Calculated properties

We ran r2SCAN, against HSE06's band edges on Ag on Cd's site in CdZn4Se4S in Imm2 and found that its defect's acceptor level, above the valence-band top is 0.62 eV and its defect's deepest level, from the nearer band edge is 0.62 eV.